Calculated properties

With HSE06, we obtain for Ba3Pd2O4Br2 in I4/mmm a calculated smallest valence-to-conduction band separation at the same k-point of 1.51 eV and a density of 6.19 g/cc.

Calculations on PtIn in P6/mmm with r2SCAN yield a total magnetic moment per atom of 0.00 μ_B/atom.

With PBEsol with the coupling to phonons, we obtain for titanium(III) phosphide (TiP) in Fm-3m a Sommerfeld coefficient of 4.84 mJ/(mol K²).

With PBE+D3(BJ), we obtain for a free-standing 2D crystal of ZrSSe in P3m1 (5 layers) an energy of cleavage of 0.46 J m-2.

Calculations on NaAsTe2 in R-3m with r2SCAN yield a mean atomic volume of 28.7 Å³/atom.

With rev-vdW-DF2, we obtain for TaWSi4 in Cmmm a density of 9.35 g/cc, an E_compound − E_competing phases of 37 meV per atom and a total density of states (TDOS) at E_F of 0.24 per eV per atom.

With PBEsol, we obtain for Na2LiSb in P63mc a density of 2.805 g/cc, a ⟨d_NN⟩ of 2.916 Å, a unit cell dimension a of 5.198 Å, a c of 8.840 Å, an average distance from Na to its 9 nearest neighbors of 3.259 Å and an average distance from Li to its 9 nearest neighbors of 3.206 Å.

With HSE06, we obtain for Tl2Cd3Se4 in P42/nnm a calculated smallest valence-to-conduction band separation at the same k-point of 2.06 eV.

Calculations on La2Ni12Si5 in R-3m (no spin) with r2SCAN yield a density of 7.57 g/cc, a cohesive energy E_c of 4.99 eV per atom and a total density of states (TDOS) at E_F of 0.67 per eV per atom.

With r2SCAN, we obtain for TiNiSi-type TiPtGe a mean atomic volume of 15.6 Å³/atom.

With PBEsol, we obtain for iron monoantimonide (FeSb) in P63/mmc an E_form of -0.04 eV per atom. Experiment gives FeSb (P63/mmc) a formation enthalpy of -10 kJ/mol (298 K).

Calculations on the (311) surface of antifluorite Mg2Ge in Fm-3m (13.4 Å film) with LAK yield a WF of 3.83 eV.

Calculations on Li6SrON2 in P-6m2 with r2SCAN yield a total magnetic moment per atom of 0.00 μ_B/atom.

Calculations on ordered Nb0.5Ta0.5 in Pm-3m with revPBE yield an elastic tensor component C44 of 46.85 GPa, a Poisson's ratio (Voigt–Reuss–Hill average) of 0.377, a longitudinal wave speed c_L in a polycrystal of 4.509 km/s, a polycrystalline shear wave velocity of 2.003 km/s and a Debye temperature from elastic constants of 254.6 K. In experiments on Nb0.5Ta0.5 (alloy, Im-3m), the Debye temperature is 261 K.

With r2SCAN+rVV10, we obtain for RbCuHgS2 in I-4m2 a density of 6.02 g/cc, an E_compound − E_competing phases of 119 meV per atom and a cohesive energy E_c of 2.93 eV per atom.

With r2SCAN+rVV10, we obtain for NaSeH in R3m an E_form of -0.71 eV per atom. In the lab, NaSeH (II, R-3m) shows a formation enthalpy of -27.8 kcal/mol, or -0.402 eV/atom.

Calculations on Li2VP2 in P-3m1 with r2SCAN (remark: the magnetic order is undecided) yield a site magnetic moment (max.) of 1.31 μB, a saturation magnetic polarisation J_s of 0.18 T, a magnitude of the spin polarisation P at the Fermi energy of 76 % and an energetic preference for ferromagnetism over the lowest-lying alternative ordering of 1 meV per magnetic atom.

With spin-polarised G0W0 from r2SCAN (with PBEsol+U's spin-orbit coupling added), we obtain for GaCrV2O6 in R3 (start: r²SCAN) a conduction band edge spin splitting (r2SCAN+G0W0 with SOC) of 1.34 eV and a position of the lowest empty d state relative to the CBM from r²SCAN-based G₀W₀ with spin-orbit coupling of 0.00 eV.

Calculations on Li19Nb3Ru2Te6 in P4mm (wavelength: 633, thickness: 10) with PBEsol, from the optical spectrum yield a free-carrier plasma energy of 2.01 eV.

With PBE, we obtain for V13Ga3 in Fm-3 a density of 6.63 g/cc, an E_compound − E_competing phases of -18 meV per atom, a cohesive energy E_c of 5.02 eV per atom and a total density of states (TDOS) at E_F of 1.55 per eV per atom.

Calculations on KAlTe2 in I4/mcm with r2SCAN+rVV10 yield an E_compound − E_competing phases of -84 meV per atom.

Calculations on C14 SrMg2 in P63/mmc (on the lattice of BaMg2) with revTPSS yield a density of electronic states g(E) within roughly 0.4 eV on either side of the Fermi level of 0.749 states/eV per atom.

With HSEsol, we obtain for Li3LuO3 in R-3 a total magnetic moment per atom of 0.00 μ_B/atom.

Calculations on strontium diazide (Sr(N3)2) in Ccce with r2SCAN (remark: without LO-TO splitting) yield a highest phonon wavenumber at q = 0 (without LO–TO splitting) of 2197 cm⁻¹.

With PET-MAD-S 1.6 (machine-learned potential), we obtain for InAl2N3 in P3m1 (+3% biaxial strain in the (0001) plane) a strain energy per atom of 25.47 meV per atom and an avg. in-plane stress (+ = tension) of 10.78 GPa.

Calculations on O3-sodium cobalt oxide with r2SCAN+U yield a density of 5.09 g/cc.

Calculations on Ta2NbVC2 in P3m1 (1 + 1 superlattice) with PBEsol yield a calculated band-gap energy of 0.00 eV.

Calculations on La4CuTe8 in Pm with r2SCAN+rVV10 yield a density of 6.45 g/cc, an E_compound − E_competing phases of 34 meV per atom, a cohesive energy E_c of 4.64 eV per atom and a total density of states (TDOS) at E_F of 0.07 per eV per atom.

With r2SCAN+rVV10, we obtain for InGa2AlAs4 in P-42m (remark: doubtful: it includes the strain energy of another functional's geometry) an E_form of -0.44 eV per atom.

With PBEsol, we obtain for KTl2Bi3S6 in C2/m (remark: doubtful: it relaxed to a cell whose proportions differ from the given one's by over 8%) a static k value of 61.3.

Calculations on BaCu2Te2 in Pnma with HSE06 yield a calculated smallest valence-to-conduction band separation at the same k-point of 1.29 eV.

With r2SCAN, we obtain for ordered K0.75Li1.25In in I222 a total magnetic moment per atom of 0.00 μ_B/atom.